First-principles data

rock-salt zirconium nitride [Fm-3m, #225] by AM05 -> unit cell volume (8 atoms) 94.74 Å³
tetragonal Ga1 Hg3 Sr1 [I4mm, #107] by PBEsol -> cell volume V (Z = 2) 247.4 Å³
tetragonal Pb1 Ta2 [I4/mmm, #139] by r2SCAN+SOC -> unit cell volume (Z = 2) 118.1 Å³, volume per atom 19.68 Å³
monoclinic O5 Rb3 Re1 [P2$_1$, #4] by r2SCAN0 -> unit cell volume 389.3 Å³, number of atoms in the cell 18
tetragonal Ag1 Mg1 Na1 Si1 Te4 [I-4, #82] by PET-OMat-S (machine-learned potential) -> volume of the unit cell (16 atoms) 538.8 Å³
cubic Au2 Ca1 In1 [Fm-3m, #225] by PBE -> volume of the unit cell 352.3 Å³, number of formula units Z 4
tetragonal Sr1 Te3 [P-42$_1$m, #113] by PBEsol -> volume of the conventional unit cell (Z = 2) 248.6 Å³
hexagonal B2 La1 Ru3 [P6/mmm, #191] by PET-OMat-S (machine-learned potential) -> unit cell volume 82.19 Å³, number of atoms in the cell 6
tetragonal H4 Nb2 Zr1 [I4$_1$/a, #88] by MACE-MPA-0 (machine-learned potential) -> conventional cell volume (Z = 4) 275.7 Å³
SrZnGe2O6 [R-3] by SOGGA -> volume of the unit cell (hexagonal axes, Z = 3) 395.7 Å³
Fe3CoGa [Cm] by r2SCAN+rVV10 -> unit-cell volume 236.4 Å³, number of formula units Z 4
rhombohedral Co1 Lu6 O12 [R-3, #148] by SevenNet-l3i5 (machine-learned potential) -> volume of the unit cell (hexagonal axes) 716.6 Å³, number of atoms in the cell 57, volume per atom 12.57 Å³